Simulation summary

r2SCAN+rVV10 gives SrCaTe2 in P63/mmc an electron density of states mass of 1.0 m_e, an effective density of conduction states at 300 K of 2.7e+19 per cm³, a distance to the next conduction band of 0.60 eV, a hole mass of 0.45 m_e, a hole density of states mass of 1.1 m_e and an effective density of valence states at 300 K of 2.8e+19 per cm³.